Zr3B4C (#194); r²SCAN; conventional cell volume: 175.8 Å³; number of formula units Z: 2
Pb4Sn3S7 (#44); PET-OMAD-S (machine-learned potential); conventional cell volume (Z = 2): 694.7 Å³
GaTi4Se4S4 (#216); r²SCAN; conventional cell volume: 1113 Å³; number of formula units Z: 4
SrPt2Ag3 (P6/mmm); GGA-PBEsol; conventional cell volume (Z = 1): 117.6 Å³; volume per atom: 19.60 Å³